Computed values

When Sn2CGe in Fmm2 is calculated with BEEF-vdW, the cell volume (Z = 4) is 426.6 Å³.

We ran PBE on SnSiO4 in Cmmm and found that its cell volume (12 atoms) is 123.4 Å³.

We ran r2SCAN+rVV10 on ThOSe in P4/nmm and found that its cell volume (Z = 2) is 114.1 Å³.

When WRe7 in Fm-3m is calculated with r2SCAN, the cell volume (32 atoms) is 476.5 Å³ and the volume per atom is 14.89 Å³.